With r²SCAN+SOC, we obtain for Ti$_3$Rh$_2$Pt$_2$(001) surface (space group C2/m) (18.8 Å film) (remark: doubtful: it includes the strain energy of another functional's geometry) an E$_{surf}$ of 2.1 J/m^2. With r2SCAN, we obtain for Ce$_2$AcCuN$_4$ (space group Cmcm) a minimum Cu–N interatomic distance of 2.00 angstrom, a minimum Ce–N interatomic distance of 2.32 angstrom and a minimum Ac–N interatomic distance of 2.62 angstrom. With WC, we obtain for UPd₂Al₃ (space group P6/mmm, no. 191) (remark: not the ground state) a magnetization M of 0.4 μB per atom. With r²SCAN+U, we obtain for Na$_2$CoTeO$_6$ (space group Cc) a 2p-projected electron count per O site in the occupied bands of 5.0 and an O 2p-band center vs. VBM (occupied states) of -2.30 eV. With HISS, we obtain for SrPb$_2$Te$_2$Se (space group C2/m) a volume of 34 A^3/atom. Calculations on Cr$_3$WSb$_8$ (space group P422) (-3.6% biaxial strain in the (110) plane, other dimensions held) with r2SCAN yield a mean nearest-neighbour distance of 2.811 angstrom, a shortest Cr nearest-neighbour distance of 2.777 angstrom and a longest center-to-vertex distance in the Cr coordination polyhedron of 2.909 angstrom. Calculations on LaTiRh (space group P4/nmm) with r2SCAN yield a plasma energy ħω_p of 4.31 eV, a r.m.s. Fermi speed of 3.78 ×10⁵ m/s, a bulk resistivity × electron mean free path of 10.4 ×10⁻¹⁶ Ω m², a minimum unscreened plasma frequency of 4.08 eV, a highest plasma frequency ω$_p$ in any direction of 4.75 eV and a ρλ product along the best axis of 8.84 ×10⁻¹⁶ Ω m². With PBEsol, we obtain for MgTa$_5$O$_{12}$ (space group C2) (on the lattice of MgV5O12) a mean density of states in a window of roughly ±0.4 eV centred on E$_F$ of 0.154 states/eV per atom.